Computed values

r2SCAN run on interface between NiGe and 3C-SiC(110) finished: interfacial energy γ = 2.38 J/m2
r2SCAN run on interface between ErSi and diamond(111) finished: interfacial energy γ = 2.95 J/m2
r2SCAN run on interface between Sc5Si3 and Si(001), with interfacial S finished: interfacial energy γ = 0.36 J/m2
r2SCAN run on interface between Zr5Si3 and Si(110), with interfacial Mg finished: interfacial energy γ = 0.75 J/m2
r2SCAN run on interface between TiGe2 and CdS(000-1) finished: interfacial energy γ = 0.27 J/m2
r2SCAN run on interface between PtSb and Si(001) finished: interfacial energy γ = 0.18 J/m2
r2SCAN run on interface between Lu and InAs(110) finished: interfacial energy γ = -3.87 J/m2
r2SCAN run on interface between YTe and GaN(0001) finished: interfacial energy γ = 0.62 J/m2